tetragonal Rh2Ti3 (P4/mmm, tetragonal); r²SCAN; ωp 4.07 eV; square root of the mean-square Fermi velocity 3.23 ×10⁵ m/s; resistivity–mean free path product (ρλ) 10.0 ×10⁻¹⁶ Ω m²; lowest free-carrier plasma energy 2.41 eV; plasma frequency along the direction where it is highest 4.69 eV; resistivity–mean free path product along the best axis 7.72 ×10⁻¹⁶ Ω m²